monoclinic Cl2 I1 Na1 (space group #15), ε_biax = +2% in the (001) plane; WC; computed energy band gap 1.54 eV
monoclinic Hg2 S1 Te3 Zn2 (space group #8); HSE12; computed minimum vertical band gap 0.908 eV; hole effective mass (harmonic mean over directions) 0.219 m_e
rhombohedral Ba4 O6 Zr1(10-11) surface (space group #167), O termination above Ba, from the bulk band edges; r2SCAN meta-GGA; surface electron affinity -0.22 eV
Hg3S2Te (space group P3m1); optB88-vdW+U; computed energy band gap 0.00 eV
tetragonal Ag2 Au9 Mn1 (space group #123); r2SCAN meta-GGA; Mn-site μ_spin magnitude (incl. SOC) 4.37 μB
Ti5CuSb2 (space group I4/mcm); r2SCAN meta-GGA; nearest-neighbour Cu–Cu distance 2.56 Å; nearest-neighbour Ti–Ti distance 2.56 Å; shortest Ti–Cu distance 2.68 Å; shortest Ti–Sb distance 2.74 Å
monoclinic Li6 Mn5 O10 (space group #8); r2SCAN+U; ΔE_hull 58 meV/atom; crystal density 3.79 g/cc
trigonal ordered Hf0.5Ti0.5Fe2 (space group #164); r2SCAN with spin–orbit coupling; titanium orbital moment m_orb for S ∥ c -0.012 μB
tetragonal As1 Br1 Sr2 (space group #141); SOGGA (remark: doubtful); ε∞ (isotropic average) 6.956; n∞ (orientational average) 2.637
SrMg2Sb2 (space group P-3m1), temperature: 300, grain: 20; DFT (PBEsol); lattice thermal conductivity κl parallel to c at T = 300 K from Boltzmann transport calculations with the PBEsol functional 6.29 W m⁻¹ K⁻¹
rhombohedral Al2 As3 In5 P4 (space group #160); PET-OMAD-S+D3(BJ) (machine-learned potential); wavenumber of the lowest-lying optical phonon at the Brillouin zone centre (negative if imaginary) 27.15 1/cm
orthorhombic Cu2 Ge1 S2 Te1 (space group #44); r2SCAN+D3(BJ) (remark: doubtful: it includes the strain energy of another functional's geometry); formation energy per atom -0.33 eV per atom
monoclinic Se2 Te2 Ti1 Zr1 (space group #10), freestanding sheet, 2-layer; r2SCAN+D3(BJ); cleavage energy Ecl 0.40 J m-2
glassy Ge–Te (41 at.% Ge and 59 at.% Te); r2SCAN+rVV10 (remark: a learned potential made the glass; this method failed its lab check; its conductivities tend to be low); diffuson thermal conductivity (Allen-Feldman) at 300 K 0.160 W m⁻¹ K⁻¹; thermal diffusivity κ/(ρc) at 300 K 0.126 mm²/s
InPS2Se2 (space group C2); PET-MAD-S 1.6 (machine-learned potential) (remark: without LO-TO splitting); highest optical phonon frequency at Γ 526 1/cm
cubic Cl1 Cu6 O8 Sc1 (space group #225); r2SCAN meta-GGA; perceptual lightness L* 59; CIELAB a* 0.00; CIE 1976 b* coordinate 2; C* value in CIELAB color space 2